Simulation summary

[DFT-LDA] In2CoSn (space group P63/mmc) (remark: another spin order may be lower): total magnetic moment = 0.82 μB per formula unit
[r²SCAN] intermetallic LiCd7 (space group Fm-3m): magnetic moment per formula unit = 0.00 μB
[r2SCAN+rVV10] AgCl (space group F-43m): magnetic moment per formula unit = 0.00 μB
[r²SCAN] Ca2Ni17 (space group R-3m): total spin moment = 10.35 μB/formula unit